DFT results

EAM (force field) run on AlAg in P6̄m2 (remark: doubtful: it relaxed to a cell whose proportions differ from the given one's by over 8%) finished: conventional cell volume = 33.70 Å³, number of atoms in the cell = 2